First-principles data

PET-OMAD-S (machine-learned potential) run on GaPS2Se2 (space group P1, #1) finished: cell volume V (Z = 1) = 142.8 Å³
B3LYP run on AlHg2CuS4 (space group I-4, #82) finished: unit cell volume = 369.1 Å³, number of atoms in the cell = 16
r²SCAN+SOC run on TaTi (space group Cmmm, #65) finished: conventional cell volume = 70.06 Å³, number of formula units Z = 2
DFT (PBEsol) run on ordered Sc0.5In0.5N (space group P4/mmm, #123) finished: unit cell volume (4 atoms) = 47.76 Å³